According to r2SCAN+rVV10, wurtzite CdTe (space group P63mc) has a conventional cell volume (Z = 2) of 138.5 Å³.
At the MACE-MPA-0 (machine-learned potential) level, orthorhombic GaPO$_4$ (space group C222$_1$, orthorhombic) shows a volume of the unit cell of 373.2 Å³ and a number of atoms in the cell of 24.